First-principles data

r2SCAN gives In13Bi3 in Amm2 an electrons per atom (filled shells, In 5s) of 1.4, a band centre from the Fermi level (filled shells, In 5s) of -4.48 eV, an electrons per atom (filled shells, In 5p) of 1.6, a band centre from the Fermi level (filled shells, In 5p) of -3.56 eV, an electrons per atom (filled shells, Bi 6s) of 1.8 and a band centre from the Fermi level (filled shells, Bi 6s) of -10.65 eV.